Calculated properties

| Formula | Symmetry | Theory | Cell volume [Å³] | Number of atoms in the cell |
|---|---|---|---|---|
| orthorhombic ordered Hg0.5Zn0.5S | Pna21, No. 33 | DFT-HSE06 | 363.6 | 16 |